Simulation summary

| crystal | symmetry | method | remark | result |
|---|---|---|---|---|
| Fe2Ni4H | Cmmm | DFT-r2SCAN | - | unit-cell volume 136.1 Å³; number of formula units Z 2 |
| L12 TaRh3 | - | OFR2 | - | unit-cell volume (4 atoms) 57.08 Å³ |
| AgTe3 | Im-3m | vdW-DF-cx | - | unit-cell volume (8 atoms) 221.8 Å³ |
| CH4N2Se | No. 26 | rVV10 | - | unit-cell volume (32 atoms) 377.0 Å³ |
| HfTi3O8 | No. 21 | MACE-MPA-0+D3(BJ) (machine-learned potential) | - | unit-cell volume 292.5 Å³; number of atoms in the cell 24; volume per atom 12.19 Å³ |
| Cd4ZnSTe4 | No. 8 | PET-OMAD-S (machine-learned potential) | - | unit-cell volume 614.7 Å³; number of formula units Z 2 |
| Sc2TiGaC | P4/mmm | DFT-HSE06 | - | unit-cell volume 82.12 Å³; number of formula units Z 1 |
| Rh3Sn4 | No. 12 | DFT-PBEsol | - | unit-cell volume 274.2 Å³; number of formula units Z 2 |
| Sc4CoIr2 | No. 166 | DFT-r2SCAN | - | unit-cell volume (hexagonal axes, 21 atoms) 384.7 Å³; volume per atom 18.32 Å³ |
| rock salt barium monoxide | No. 225 | DFT-r2SCAN | - | unit-cell volume (Z = 4) 170.4 Å³ |
| AlRuAs | P4/nmm | r²SCAN+SOC | - | unit-cell volume (6 atoms) 95.37 Å³ |
| Ga2PSb | No. 160 | DFT-PBE | - | unit-cell volume (hexagonal axes) 303.5 Å³; number of formula units Z 3 |
| ZnInGaSe2S2 | C2 | DFT-r2SCAN | - | unit-cell volume (14 atoms) 341.7 Å³ |
| cubic cesium tin(IV) bromide | - | DFT-r2SCAN | - | unit-cell volume (36 atoms) 1323 Å³; volume per atom 36.74 Å³ |
| SrCuOTe | No. 63 | MACE-MPA-0 (machine-learned potential) | doubtful: it relaxed to a cell whose proportions differ from the given one's by over 8% | unit-cell volume 410.5 Å³; number of formula units Z 4; volume per atom 25.65 Å³ |
| SnGe | No. 186 | PET-OMAD-S (machine-learned potential) | - | unit-cell volume 114.0 Å³; number of formula units Z 2 |